Calculations on a tetragonal MnIr (110)/orthorhombic CdP2 (100) junction with r2SCAN+rVV10 (remark: this method failed a lab check: work of separation) yield a work per unit area to separate the interface into two free surfaces of 2.57 J m-2.

Calculations on Cr(110) on MoO2(−101) (tugarinovite structure) with r2SCAN+rVV10 yield a reversible work per unit area to separate the interface into two free surfaces of 3.10 J m-2, a work of adhesion Wad (at most 2γ_metal) of 3.10 J m-2, a contact angle of 91 ° and a vertical distance across the interface of 1.27 Å.

Calculations on a cubic HfN (100)/tetragonal TiAlN2 (001) [rock salt (100)] junction with r2SCAN+rVV10 yield a work per unit area to separate the interface into two free surfaces of 1.61 J m-2, a shortest distance across the interface of 2.18 Å and a work function difference (film minus the substrate) of 0.57 eV.

With r2SCAN+rVV10, we obtain for a cubic TmTl (111)/rhombohedral YOF (0001) junction (remark: this method failed a lab check: work of separation) a work per unit area to separate the interface into two free surfaces of 0.71 J m-2.

Calculations on an InSe (0001) (P63/mmc)/tetragonal Ca4Bi2O (001) junction with r2SCAN+rVV10 yield a work per unit area to separate the interface into two free surfaces of 0.35 J m-2, a shortest distance across the interface of 3.34 Å and an interfacial dipole of 0.37 eV.

With r2SCAN+rVV10, we obtain for a tetragonal ZnSnP2 (100)/cubic PbTiO3 (100) junction a work per unit area to separate the interface into two free surfaces of 0.44 J m-2, a shortest distance across the interface of 2.68 Å and an interfacial dipole of -0.82 eV.

With r2SCAN+rVV10, we obtain for an orthorhombic CaNb2O6 (100)/tetragonal MgSiAs2 (100) junction a work per unit area to separate the interface into two free surfaces of 1.45 J m-2, a shortest distance across the interface of 1.71 Å and an interfacial dipole of -4.45 eV.

Calculations on a trigonal MgAl2C2 (0001)/rhombohedral Bi2Te3 (0001) junction with r2SCAN+rVV10 yield a work per unit area to separate the interface into two free surfaces of 0.43 J m-2 and a shortest distance across the interface of 3.00 Å.

With r2SCAN+rVV10, we obtain for a trigonal V6C5 (0001)/cubic Ag (111) junction a work per unit area to separate the interface into two free surfaces of 2.87 J m-2, a shortest distance across the interface of 2.21 Å and a work function difference (film minus the substrate) of 1.01 eV.

Calculations on R-3m PtCoO2(01-12) on I-43d Y2C3(110) with r2SCAN+rVV10 yield a work per unit area to separate the interface into two free surfaces of 2.65 J m-2, a shortest distance across the interface of 2.14 Å and a work function difference (film minus the substrate) of 1.98 eV.

Calculations on Pm-3m NdZn(110) on Fm-3m TaN(100) with r2SCAN+rVV10 yield a work per unit area to separate the interface into two free surfaces of 2.24 J m-2, a shortest distance across the interface of 2.27 Å and a work function difference (film minus the substrate) of 0.330 eV.

Calculations on a cubic Al (100)/orthorhombic CaSO4 (010) junction with r2SCAN+rVV10 (remark: this method failed a lab check: work of separation) yield a work per unit area to separate the interface into two free surfaces of 0.223 J m-2.

Calculations on the LiCl (110) (rock salt structure)/Sn (100) interface with r2SCAN+rVV10 (remark: this method failed a lab check: a work of adhesion's change between two substrates) yield a reversible work per unit area to separate the interface into two free surfaces of 0.31 J m-2, a work of adhesion Wad (at most 2γ_metal) of 0.31 J m-2 and a contact angle of 118 °.

With r2SCAN+rVV10, we obtain for the K-terminated KMgF3 (001) (cubic perovskite structure)/Rh (111) interface (remark: this method failed a lab check: a work of adhesion's change between two substrates) a reversible work per unit area to separate the interface into two free surfaces of 0.39 J m-2, a work of adhesion Wad (at most 2γ_metal) of 0.39 J m-2 and a contact angle of 149 °.

Calculations on F-43m ZnTe(111)B on R-3m Bi2Se3(0001) with r2SCAN+rVV10 yield a work per unit area to separate the interface into two free surfaces of 0.228 J m-2, a shortest distance across the interface of 3.77 Å and an interfacial dipole of -0.144 eV.

Calculations on Cmcm SrSn(010) on P63/mmc Os(10-11) with r2SCAN+rVV10 yield a work per unit area to separate the interface into two free surfaces of 2.12 J m-2, a shortest distance across the interface of 2.75 Å and a work function difference (film minus the substrate) of -3.22 eV.